{"formula": "orthorhombic Hg2Cd2Te3Se", "sg": "Pmm2", "xc": "HSE06", "theoretical band gap [eV]": 0.6}
{"formula": "tetragonal CsSrBi", "sg": "P4/nmm", "xc": "MACE-MPA-0+D3(BJ) (machine-learned potential)", "volume [Å³ per atom]": 47}
{"formula": "triclinic SnC2N2Se2", "sg": "P-1", "case": "at 2 GPa", "xc": "r2SCAN+rVV10", "theoretical band gap [eV]": 2.3}
{"formula": "tetragonal LaScP", "sg": "I4/mmm", "case": "Mg incorporated on the Sc sublattice, 1 in 10", "xc": "r2SCAN+SOC", "density of states within about 0.4 eV of the Fermi level [states/eV per atom]": 1.027}
{"formula": "orthorhombic Ba2Sn", "sg": "Pnma", "case": "holes", "xc": "r2SCAN + SOC", "remark": "The undoped crystal's own electrons and holes change the coefficient by 10 μV/K or more up to 10¹⁹ per cm³ at 600 K and up to 10²⁰ at 900 K, and the second set's often at heavier doping and lower temperature too. Those values, of which some even have their sign reversed, hang on the gap, and on giving electrons and holes the same relaxation time. r2SCAN usually makes a gap too narrow. HSE06 gives these bands a gap of 0.38 eV", "highest power factor over relaxation time (with a coefficient of at least 100 microvolt per K, 300 K) [×10¹⁰ W/(m K² s)]": 3.7}
{"formula": "C12H10N2NiO4", "sg": "C2/c", "xc": "r2SCAN+rVV10", "quadrupole coupling size (Ni) [MHz]": 5.27, "highest NQR line (Ni) [MHz]": 2.63}
{"formula": "Y3BiO7", "sg": "Cmcm", "case": "electrons", "xc": "HSE06 + SOC", "Seebeck coefficient at 600 K (doping 1e+18 per cm³) [μV/K]": -532, "Seebeck coefficient at 600 K (doping 1e+19 per cm³) [μV/K]": -336, "Seebeck coefficient at 600 K (doping 1e+20 per cm³) [μV/K]": -156, "Seebeck coefficient at 600 K (doping 1e+21 per cm³) [μV/K]": -43}
{"formula": "cubic Co7NiSi16", "sg": "Fm-3m", "xc": "r2SCAN", "mean linear thermal expansion (100 K) [ppm/K]": 2.7, "mean linear thermal expansion (200 K) [ppm/K]": 6.6, "mean linear thermal expansion (300 K) [ppm/K]": 8.2, "mean linear thermal expansion (400 K) [ppm/K]": 8.8, "mean linear thermal expansion (500 K) [ppm/K]": 9.2, "mean linear thermal expansion (700 K) [ppm/K]": 9.5}
{"formula": "monoclinic Na4BaO3", "sg": "Cc", "xc": "HSE06", "theoretical least direct gap [eV]": 3.03, "theoretical band gap with spin-orbit coupling [eV]": 2.99}
{"formula": "Au8ZnSn2", "sg": "C2/m", "xc": "r2SCAN", "electrons per atom (filled shells, Au 5d)": 9.7, "band centre from the Fermi level (filled shells, Au 5d) [eV]": -4.62, "electrons per atom (filled shells, Zn 3d)": 10, "band centre from the Fermi level (filled shells, Zn 3d) [eV]": -7.75, "electrons per atom (filled shells, Sn 5s)": 1.7, "band centre from the Fermi level (filled shells, Sn 5s) [eV]": -7.12}
{"formula": "tetragonal Nb2Sn", "sg": "I4/mmm", "xc": "PBEsol + SOC", "phonon energy below which half of the resistivity at 77 K lies [meV]": 18}
{"formula": "NiF2(101) deposited on BaNiO3(10-10)", "xc": "r2SCAN+rVV10 with HSE06 band edges", "valence offset (film less substrate) [eV]": -1.14, "conduction offset (film less substrate) [eV]": 1.65}
{"formula": "LiF(100) deposited on MgSe(100), coincidence cell 2", "xc": "r2SCAN+rVV10 with HSE06 band edges", "valence offset (film less substrate) [eV]": -5.83, "conduction offset (film less substrate) [eV]": 3.49}
{"formula": "rhombohedral Sr7Nb6O21", "sg": "R-3", "case": "neutral Nb-site vacancy, site 6c at 0 0 0.31, Nb-rich", "xc": "r2SCAN", "unrelaxed formation energy [eV]": 8.24}
{"formula": "tetragonal K2CuMnBr6", "sg": "I4/m", "xc": "r2SCAN+U+rVV10", "energy above hull [meV/atom]": 26, "density [g/cm³]": 4.04}
{"formula": "Ta4InGeC2", "sg": "P-6m2", "xc": "r2SCAN", "mean Bader basin volume (Ta) [Å³]": 13.7, "mean Bader basin volume (In) [Å³]": 22.5, "mean Bader basin volume (Ge) [Å³]": 18.9, "mean Bader basin volume (C) [Å³]": 11.3}